Calculated properties

[BEEF-vdW] Mg4PdHg2 (R-3m, no. 166): unit cell volume (hexagonal axes) = 453.8 Å³, number of formula units Z = 3, volume per atom = 21.61 Å³
[r2SCAN meta-GGA] GaNbMoO7 (R3, no. 146): unit cell volume (hexagonal axes) = 572.7 Å³, number of atoms in the cell = 30